Task: estimate the hybrid DFT (HSE06) result for CsNbOBr₄ (#5).
Answer: calculated smallest direct gap 2.88 eV, calculated SOC-corrected band gap 2.73 eV and calculated Eg^dir (with SOC) 2.75 eV

Q: What does hybrid DFT (HSE06) give for YbGeI₄ (#12)?
A: The calculated smallest direct gap is 2.05 eV, the calculated SOC-corrected band gap is 1.44 eV and the calculated Eg^dir (with SOC) is 1.45 eV.

Task: estimate the hybrid DFT (HSE06) result for TlGdW₂O₈ (#164).
Answer: calculated smallest direct gap 5.73 eV and calculated SOC-corrected band gap 5.59 eV

Q: What does DFT (r2SCAN) give for Sr2SnS5 (P21212)?
A: The calculated smallest direct gap is 1.36 eV and the calculated SOC-corrected band gap is 1.36 eV.
In the lab, Sr2SnS5 (monoclinic) shows a band gap of 2.38 eV.

Q: What does hybrid DFT (HSE06) give for CeHf3O8 (P1)?
A: The calculated smallest direct gap is 3.73 eV, the calculated SOC-corrected band gap is 3.54 eV and the calculated Eg^dir (with SOC) is 3.59 eV.

Task: estimate the hybrid DFT (HSE06) result for BaSrZrSnO₆ (#216).
Answer: calculated smallest direct gap 6.02 eV, calculated SOC-corrected band gap 6.01 eV and calculated Eg^dir (with SOC) 6.01 eV

Q: What does hybrid DFT (HSE06) give for Ca₃GeSe₄ (#25)?
A: The calculated smallest direct gap is 1.51 eV and the calculated SOC-corrected band gap is 1.44 eV.

Q: What does hybrid DFT (HSE06) give for YAsO₃ (#160)?
A: The calculated smallest direct gap is 5.72 eV and the calculated SOC-corrected band gap is 5.54 eV.

Task: estimate the hybrid DFT (HSE06) result for K2LaAcS4 (P2/m).
Answer: calculated smallest direct gap 3.61 eV, calculated SOC-corrected band gap 3.51 eV and calculated Eg^dir (with SOC) 3.53 eV

Q: What does hybrid DFT (HSE06) give for C4H8ErNO8 (P21) (remark: 4f levels left out)?
A: The calculated smallest direct gap is 6.25 eV.

Q: What does r²SCAN+U give for BiMgFeO₅ (#14)?
A: The calculated smallest direct gap is 1.15 eV and the calculated SOC-corrected band gap is 1.12 eV.

Task: estimate the hybrid DFT (HSE06) result for Cu6Br5Cl (P3m1).
Answer: calculated smallest direct gap 2.67 eV and calculated SOC-corrected band gap 2.63 eV

Q: What does hybrid DFT (HSE06) give for BaCe₂CoS₅ (#140)?
A: The calculated smallest direct gap is 2.32 eV.

Task: estimate the hybrid DFT (HSE06) result for C11H10AgN3O3 (P2/c).
Answer: calculated smallest direct gap 4.01 eV and calculated SOC-corrected band gap 3.95 eV

Q: What does hybrid DFT (HSE06) give for AgScTe₂ (#166)?
A: The calculated smallest direct gap is 1.71 eV, the calculated SOC-corrected band gap is 0.73 eV and the calculated Eg^dir (with SOC) is 1.40 eV.

Q: What does hybrid DFT (HSE06) give for RbNaCeF₆ (#163)?
A: The calculated smallest direct gap is 5.52 eV, the calculated SOC-corrected band gap is 5.37 eV and the calculated Eg^dir (with SOC) is 5.37 eV.

Q: What does DFT (r2SCAN) give for Cu2Zn2O3 (Cmc21)?
A: The calculated smallest direct gap is 1.18 eV.

Q: What does hybrid DFT (HSE06) give for Li2MnSn3O8 (R-3m)?
A: The calculated smallest direct gap is 2.20 eV and the calculated SOC-corrected band gap is 2.18 eV.

Task: estimate the hybrid DFT (HSE06) result for SiP₂O₇ (#14).
Answer: calculated smallest direct gap 7.50 eV and calculated SOC-corrected band gap 7.50 eV

Task: estimate the hybrid DFT (HSE06) result for KNiFeF₆ (#149).
Answer: calculated smallest direct gap 4.81 eV

Q: What does hybrid DFT (HSE06) give for V₂OF₅ (#1)?
A: The calculated smallest direct gap is 2.70 eV.

Q: What does hybrid DFT (HSE06) give for LiAgPdF₆ (#163)?
A: The calculated smallest direct gap is 2.17 eV and the calculated SOC-corrected band gap is 2.13 eV.

Q: What does hybrid DFT (HSE06) give for C15H9F5N2O3 (P-1)?
A: The calculated smallest direct gap is 3.54 eV and the calculated SOC-corrected band gap is 3.51 eV.

Task: estimate the DFT (PBEsol) result for Mg₅Al₆O₁₄ (#51).
Answer: calculated smallest direct gap 4.07 eV